DFT results

We ran r²SCAN on Al5O3N3 (space group Pmm2) (temperature: 600 K) and found that its lattice thermal conductivity κL in the a direction is 57 W/m-K, its phonon thermal conductivity along b is 15 W/m-K and its LTC along the c-axis is 26 W/m-K.
When Na2Tc3O7 (space group P-1) is calculated with r²SCAN, the shortest Tc–O bond length is 1.95 Å and the shortest Na–O bond length is 2.20 Å.
When rock salt barium oxide (space group Fm-3m) is calculated with LDA, the theoretical band-gap energy is 1.73 eV. In the lab, it shows a band gap of 4.0 eV (rocksalt).
When Ca10(AsO4)6Se (space group P-3) is calculated with r²SCAN, the elastic tensor component C15 is 0.7 GPa.
When VZr2 (space group P6/mmm) is calculated with HSE06, the ΔHf is 0.14 eV atom⁻¹.
We ran r²SCAN with HSE06 band edges on Eu on the Cd site in AgCd2GaS4 (space group Pmn2_1) and found that its zero-phonon line energy E_ZPL for capture of an electron by the defect with charge +1 is 1.36 eV, its structural relaxation energy after a defect of charge +1 captures an electron is 0.14 eV, its vertical emission energy for radiative electron capture by the +1 state is 1.23 eV and its PL band width W(300 K) for electron capture by the +1 state is 0.20 eV.
We ran SevenNet-l3i5 (machine-learned potential) on LuFe2Si2 (space group I4/mmm) and found that its volume per atom is 14.5 A^3/atom.
We ran r²SCAN+rVV10 on NaLiHfCl6 (space group P-31c) and found that its number of electrons in occupied 5d states per Hf atom is 2.4, its number of electrons in occupied 3p states per Cl atom is 5.5 and its normalized first moment of the occupied Cl 3p projected density of states about the VBM is -1.36 eV.
When Er2Ni2In (space group P4/mbm) is calculated with r²SCAN, the ΔHf is -0.56 eV atom⁻¹.
When N on O's site in SnPO3F (space group P21/c) (site 4e at 0.31 0.19 0.54) is calculated with r²SCAN+rVV10 with HSE06 band edges, the zero-phonon line energy E_ZPL for capture of an electron by the defect with charge 0 is 3.46 eV, the structural relaxation energy after a defect of charge 0 captures an electron is 1.38 eV, the mean phonon energy Eph for capture of an electron by the 0 charge state is 61 meV, the classical barrier for nonradiative electron capture in the 0 charge state is 0.79 eV, the vertical emission energy for radiative electron capture by the 0 state is 2.09 eV and the PL band width W(300 K) for electron capture by the 0 state is 0.75 eV.
We ran r²SCAN with HSE06 band edges on Li on the Be site in ZnBeSe2 (space group I-42d) (under the most favorable growth conditions for the defect) (remark: further charges may be stable) and found that its formation energy with the Fermi level at midgap is -0.27 eV.
We ran r²SCAN on IrZnIn4 (space group I4/mcm) and found that its optical dielectric constant (real part, 633 nm) is 3.1 and its absorptive part ε2 of the complex permittivity for 633 nm light is 18.
We ran r²SCAN with HSE06 band edges on N on the O site in SrO3 (space group Aea2) (position 4a, x/a = 0, y/b = 0, z/c = 0.47) and found that its zero-phonon line for hole capture in charge state -1 is 3.06 eV, its structural relaxation energy after a defect of charge -1 captures a hole is 1.34 eV, its mean phonon energy ħω for hole capture at q = -1 is 77 meV, its lower limit of the Huang-Rhys parameter for hole capture at q = -1 is 17.5, its classical barrier for nonradiative hole capture in charge state -1 is 0.55 eV and its peak emission energy Eem for hole capture at charge -1 (if radiative) is 1.71 eV.
When HoGaO3 (space group Pnma) is calculated with r²SCAN, the ion-clamped dielectric constant is 4.18, the ionic dielectric constant ε_ion is 14.2, the index of refraction (n) is 2.04, the birefringence is 0.033, the sub-bandgap reflectance is 0.118 and the electronic polarisability is 6.66 Å³ per formula unit.
We ran r²SCAN on Eu(SO4)(OH) (space group P2_1/c) and found that its shear elastic modulus is 33.2 GPa, its elastic modulus is 87.5 GPa, its Poisson's ratio σ is 0.32, its D_calc is 4.92 g/cc, its bulk modulus under hydrostatic loading is 78.3 GPa and its elastic anisotropy index Aᵁ is 2.5.
When crystalline Hf3MoN4 deposited on amorphous ZrO2, with 4.5 O/nm² at the interface is calculated with r²SCAN with HSE06 band edges (remark: a learned potential made the glass; doubtful), the p-SBH is 3.602 eV.
We ran r²SCAN on Rb2CdNp3O12 (space group C2/c) and found that its energy separation to the next valence band of the same spin is 0.00 eV and its depth of the opposite-spin valence-band top below the VBM is 0.53 eV.
We ran r²SCAN+rVV10 on CsCl-type ammonium fluoride and found that its energy above hull (E_hull) is 0.0 meV/atom, its cohesion energy is 3.47 eV atom⁻¹ and its D_calc is 1.81 g/cc. As measured, NH4F (hexagonal, P63mc) has a density of 1.015 g/cm³.
We ran r²SCAN on Yb4Os6O19 (space group I23) and found that its magnetic moment is 0.00 μB/atom.
When a nanosheet of PdV2Te6 (space group C2/m) (2-layer stack) is calculated with PBEsol+DMFT, the theoretical band-gap energy is 0.00 eV.
When 119Sn Mössbauer spectroscopy of Zr6Sn2P (space group P-62m) is calculated with r²SCAN, the Sn isomer shift relative to CaSnO3 or SnO2 is 1.69 mm/s, the electric quadrupole splitting at the tin nucleus is -0.80 mm/s, the electric field gradient Vzz at Sn is 9.64 ×10²¹ V/m² and the EFG asymmetry (Sn) is 0.00.
We ran r²SCAN+rVV10 on LaPtPO (space group P2_1/m) and found that its D_calc is 8.61 g/cc, its energy relative to competing phases is 108 meV/atom, its cohesion energy is 6.27 eV atom⁻¹ and its DOS at the Fermi level is 0.27 per eV per atom.
When CaCuSi2 (space group P2_1/m) is calculated with r²SCAN, the electric field gradient Vzz at Ca is -1.03 ×10²¹ V/m², the EFG asymmetry (Ca) is 0.96, the magnitude of the Ca quadrupole coupling constant is 1.01 MHz, the highest-frequency Ca NQR line is 0.196 MHz, the electric field gradient Vzz at Cu is 2.53 ×10²¹ V/m² and the EFG asymmetry (Cu) is 0.78.
When GaPON2 (space group P2_1) is calculated with r²SCAN, the magnetic moment is 0.00 μB/atom.
We ran PBEsol on WPdNi4 (space group F-43m) and found that its bulk modulus B is 267 GPa.
When VRhAs (space group Pnma) is calculated with r²SCAN, the energy above hull (E_hull) is 0.0 meV/atom, the cohesion energy is 4.95 eV atom⁻¹ and the D_calc is 8.62 g/cc.
When VCrFe (space group P4/nmm) is calculated with PET-OMat-S (machine-learned potential), the elastic tensor component C44 is 80.33 GPa, the Poisson's ratio νH in the Hill approximation is 0.291, the longitudinal wave speed cL in a polycrystal is 6.392 km s⁻¹, the isotropic aggregate VS is 3.470 km s⁻¹ and the elastic-constant Debye temperature TD is 504.1 K.
When ordered La3PSe1.5S0.5 (space group C2/m) is calculated with r²SCAN+rVV10, the width of the energy range where the principal components of Re ε differ in sign is 0.00 eV and the mean interband ε″ (800–2500 nm) is 8.0.
When NbRuIrPt (space group Pmmm) is calculated with r²SCAN, the resistivity × MFP, worst axis is 13.6 ×10⁻¹⁶ Ω m².
We ran r²SCAN+rVV10 with HSE06 band edges on interstitial S in bismuth thiophosphate (BiPS4) (space group Ibca) (under the most favorable growth conditions for the defect) and found that its formation energy with the Fermi level at midgap is 0.77 eV.
When HfTiCoIn (space group P4mm) is calculated with PBEsol, the volume per atom is 16.8 A^3/atom.
We ran r²SCAN+rVV10 on CuAl5Po8 (space group C2) and found that its electric field gradient Vzz at Cu is -0.46 ×10²¹ V/m², its EFG asymmetry (Cu) is 0.27, its magnitude of the Cu quadrupole coupling constant is 2.44 MHz and its highest-frequency Cu NQR line is 1.23 MHz.